DFT results

With r2SCAN meta-GGA, we obtain for Ni7Ga in P-6m2 a reflectance (450 nm) of 60 %, a reflectance (550 nm) of 68 %, a reflectance (633 nm) of 66 % and a reflectance (650 nm) of 66 %.

Calculations on Zr2As2SeS in Imm2 with r2SCAN meta-GGA yield an absorption of a small sphere in water (400 to 700 nm) of 9.5 μm²/μm³ and an absorption of a small sphere in water (700 to 1350 nm) of 5.0 μm²/μm³.

With r2SCAN meta-GGA, we obtain for BaNdGaO4 in P2_12_12_1 (300 K) a median free path (heat carriers) of 36 nm, a median speed (heat carriers) of 2.5 km/s and a median lifetime (heat carriers) of 11 ps.

Calculations on ScGaAl2N4 in P3m1 (under uniaxial strain of -1% in the [0001] direction) with DFT-LDA yield a volume of 11.3 Å³ per atom.

With HSE06 hybrid DFT, we obtain for the (001) surface of CuRhSnS4 in Imma (ending in Cu over Rh2S4, from the bulk band edges) a surface ionization energy of 6.02 eV.

Calculations on CdHgSe2 in P4/mmm with BEEF-vdW yield a lowest optical phonon at the zone centre (negative if imaginary) of 37.06 cm⁻¹.

Calculations on Cu6SnWSe8 in F-43m with r2SCAN meta-GGA yield a strongest infrared line of 223 cm-1, a strongest infrared line's intensity of 405 km/mol, a total infrared intensity of 916 km/mol and a highest polar longitudinal frequency of 288 cm-1.

With r2SCAN meta-GGA, we obtain for BaPdSi(110) in P2_13 (Ba-terminated, with BaPdSi beneath) a tensile surface stress averaged over directions of 0.4 N/m.

Calculations on CaBiBS4 in C2/m with r²SCAN+rVV10 yield an exfoliation energy of 22.8 meV/Å², an exfoliation energy of 65 meV/atom and a layer ionisation energy of 6.35 eV.

With r2SCAN meta-GGA, we obtain for a neutral Sn-on-Sr antisite in SrLaFeSnO6 in Pc (40-atom cell) (remark: not the ground state) a net spin moment of the cell of 20 μB and a largest spin moment on one atom of 4.050 μB.

With r²SCAN+U+rVV10 shifted to the HSE06 gap, we obtain for KCdFeCl5 in C2/c a refractive index at 589 nm (nearly perpendicular to the bc plane) of 1.76, a refractive index at 589 nm (along b) of 1.78 and a refractive index at 589 nm (at 6° from c) of 1.78.

Calculations on CaSnSi4O10 in P4/ncc with r2SCAN meta-GGA yield an energy above hull of 56 meV/atom, a cohesive energy of 6.12 eV/atom, a density of 3.28 g/cm³ and a formation energy with spin-orbit coupling of -2.841 eV/atom.